DFT results

Within r²SCAN, hexagonal Ru₃Ni (space group P6₃/mmc) is found to have a volume of the conventional unit cell (8 atoms) of 102.3 Å³ and a volume per atom of 12.79 Å³. Co4NiPt3 (space group Immm) was studied in r²SCAN, where its cell volume V (Z = 2) equals 202.9 Å³. Within GGA-PBE, orthorhombic Cd₄Ni₂Pr₃Tm₂ (space group Pbam) is found to have a unit cell volume (Z = 2) of 535.9 Å³. tetragonal AgSrGe₃ (space group I4mm) was studied in GGA-PBEsol, where its unit cell volume equals 214.1 Å³, its number of atoms in the cell equals 10 and its volume per atom equals 21.41 Å³. Within MACE-MPA-0 (machine-learned potential), CoFe (space group Cm) is found to have a conventional cell volume of 139.6 Å³ and a number of atoms in the cell of 12. Within r²SCAN, monoclinic MoNb₃Ti₂Si₂ (space group C2) is found to have a volume of the unit cell of 252.7 Å³ and a number of atoms in the cell of 16. cubic Ti₃HfN₄ (space group Pm3̄m) was studied in r²SCAN, where its volume of the unit cell equals 80.96 Å³ and its number of formula units Z equals 1. Within r²SCAN, rhombohedral In₃Al₂As₃Bi₂ (space group R3m) is found to have a unit-cell volume (hexagonal axes, Z = 3) of 896.4 Å³. monoclinic ordered K₀.₅Li₀.₅CuSi₂O₆ (space group C2/m) was studied in r²SCAN+U, where its unit cell volume (40 atoms) equals 472.4 Å³. monoclinic Ga₄Sc₂Ba₆O₁₅ (space group P2/c) was studied in r²SCAN, where its unit-cell volume equals 833.2 Å³ and its number of atoms in the cell equals 54. cubic Co₂TaTi (space group Fm3̄m) was studied in GGA-PBE, where its volume of the unit cell (Z = 4) equals 222.7 Å³ and its volume per atom equals 13.92 Å³. Within r²SCAN, orthorhombic ordered In₀.₇₅Ga₀.₂₅Sb (space group Pmm2) is found to have a cell volume V of 268.4 Å³ and a number of atoms in the cell of 8. monoclinic Zn₄TeSSe₂ (space group Pm) was studied in PW91, where its volume of the conventional unit cell equals 196.0 Å³ and its number of formula units Z equals 1. cubic ordered AlSb₀.₂₅As₀.₇₅ (space group P4̄3m) was studied in PET-OMat-S (machine-learned potential), where its unit cell volume (8 atoms) equals 201.2 Å³. Within GGA-PBEsol, trigonal Ru₄TiBa₆CsO₁₈ (space group P3̄m1) is found to have a conventional cell volume (30 atoms) of 456.9 Å³. Within r²SCAN, orthorhombic Ta₂TiC₂ (space group Immm) is found to have a volume of the unit cell of 127.3 Å³ and a number of formula units Z of 2. Within HSE06+D3, orthorhombic germanium(IV) selenide (space group Ibam) is found to have a unit-cell volume of 328.2 Å³, a number of formula units Z of 4 and a volume per atom of 27.35 Å³. Within GGA-PBEsol, antiperovskite AlTi₃N is found to have a unit-cell volume (Z = 1) of 68.50 Å³ and a volume per atom of 13.70 Å³. Zr2VSe6 (space group C2/m) was studied in r²SCAN+D3(BJ), where its cell volume (Z = 2) equals 441.1 Å³ and its volume per atom equals 24.51 Å³. Within SevenNet-0 (machine-learned potential), rhombohedral Mg₂CaBa₃B₃O₉F₃ (space group R3) is found to have a unit-cell volume (hexagonal axes, Z = 3) of 918.3 Å³. Sn10SSeTe8 (space group C2/m) was studied in PET-OMat-S (machine-learned potential), where its volume of the conventional unit cell equals 1266 Å³ and its number of formula units Z equals 2. trigonal lithium hexafluoroplumbate(IV) (space group P3̄1m) was studied in HSE, where its unit cell volume (9 atoms) equals 103.0 Å³. Within r²SCAN, Ti5In4Al (space group P4/mmm) is found to have a cell volume V of 183.5 Å³ and a number of formula units Z of 1. rhombohedral MoSeTe (space group R3m) was studied in PBE+D3(BJ), where its cell volume (hexagonal axes) equals 196.9 Å³, its number of atoms in the cell equals 9 and its volume per atom equals 21.88 Å³.